Calculated properties

r2SCAN run on Ba2Si (dibarium silicide) (Pnma), temperature: 300 K finished: lattice heat conductivity = 1.1 W/m-K, κL (isotopically pure) = 1.1 W/m-K, lattice thermal conductivity κL for 100 nm grains = 0.83 W/m-K, thermal diffusivity of the lattice = 1.0 mm²/s, volumetric specific heat at constant volume = 1.04 MJ/(m³ K), heat-capacity-weighted relative anharmonic linewidth (% of phonon frequency) = 2.6
PBEsol run on YbPdPtPb (P4/mmm), 1 + 1 superlattice finished: elastic constant C44 = 33.02 GPa, Poisson's ratio νH in the Hill approximation = 0.345, longitudinal wave velocity of the polycrystalline aggregate = 3.133 km s⁻¹, transverse sound velocity vt of the polycrystalline aggregate = 1.524 km s⁻¹, θD from the mean sound velocity = 191.1 K
r2SCAN run on Ti12CuAl3 (P4/mmm) finished: mean atomic volume = 16 Å³/atom
r2SCAN run on Co2GaGe (Fm-3m) finished: ΔHf = -0.1 eV atom⁻¹